First-principles data

Within HISS, ScIrFeB2 (I-4m2) (remark: another spin order may be lower) is found to have a magnetic moment per formula unit of 2.52 μB.
Cr2(PO4)(P2O7) (C2/c) was studied in r²SCAN+U (remark: the magnetic order is undecided), where its magnetic moment per formula unit equals 5.00 μB.
ScCoCuIn (F-43m) was studied in r²SCAN (remark: doubtful; other calculations of this phase find no net moment), where its magnetic moment per formula unit equals 1.61 μB.
Within r²SCAN, GdCoOsH6 (R3m) is found to have a magnetic moment per formula unit of 0.00 μB.
cubic Co2FeSi (Fm-3m) was studied in r²SCAN, where its magnetic moment per formula unit equals 5.98 μB.
monoclinic TlAg2RuCl8 (P2/m) was studied in r²SCAN+rVV10, where its magnetic moment per formula unit equals 0.00 μB.
cubic CoNi3Se4 (P-43m) was studied in mBEEF, where its magnetic moment per formula unit equals 1.24 μB.
Within r²SCAN, Hf2(BO4)(PO4) (I-4m2) is found to have a magnetic moment per formula unit of 0.00 μB.
Within r²SCAN, trigonal CsLiCd2Bi2 (P-3m1) is found to have a magnetic moment per formula unit of 0.00 μB.
CoGa2 (P4/mmm) was studied in r²SCAN, where its magnetic moment per formula unit equals 0.07 μB.
Within r²SCAN+rVV10, Ni2GaAlS5 (Cm) is found to have a magnetic moment per formula unit of 0.00 μB.
Within r²SCAN, monoclinic Li4SeS2 (Cm) is found to have a magnetic moment per formula unit of 0.00 μB.
Within r²SCAN+rVV10, rhombohedral TlOBr (R-3m) is found to have a magnetic moment per formula unit of 0.00 μB.
LaBi2O4I (P4/mmm) was studied in HSE06+D3, where its magnetic moment per formula unit equals 0.00 μB.
hexagonal InHf4N3 (P6_3/mmc) was studied in DFT-LDA, where its magnetic moment per formula unit equals 0.00 μB.
Within r²SCAN, tetragonal Co5Be2B (I4/mmm) (remark: the magnetic order is undecided) is found to have a magnetic moment per formula unit of 4.8 μB.
Ba3MgTl (Cmcm) was studied in r²SCAN+rVV10, where its magnetic moment per formula unit equals 0.00 μB.
Within r²SCAN+rVV10, tetragonal GdLu2Al5O12 (I4_122) (remark: the magnetic order is undecided) is found to have a magnetic moment per formula unit of 0.00 μB.
rhombohedral Sr6CaSn(BO3)6 (R-3) was studied in r²SCAN, where its magnetic moment per formula unit equals 0.00 μB.
orthorhombic Ce2Zn5Pb (Cmcm) was studied in r²SCAN, where its magnetic moment per formula unit equals 2.15 μB.
Within r²SCAN+U+rVV10, monoclinic AgMnH2Cl8 (C2/m) is found to have a magnetic moment per formula unit of 0.00 μB.
Mn5Al (P2/m) was studied in r²SCAN, where its magnetic moment per formula unit equals 0.00 μB.
Within GGA-PBE, cubic Fe4P (P-43m) (remark: another spin order may be lower) is found to have a magnetic moment per formula unit of 7.79 μB.
monoclinic Sr2Sn(OH)8 (P2_1/c) was studied in HSE, where its magnetic moment per formula unit equals 0.00 μB.